Computed values

r2SCAN+rVV10 gives TaIrTe4 in bilayer form a k_n of 54.6 GPa/nm, an interfacial shear stiffness of 19.8 GPa/nm and an interlayer gap measured between outermost atom centers of 2.78 angstrom.
r2SCAN+rVV10 gives Sb2AsS2 in bilayer form (remark: this method failed a lab check: normal stiffness) a k_n of 102 GPa/nm.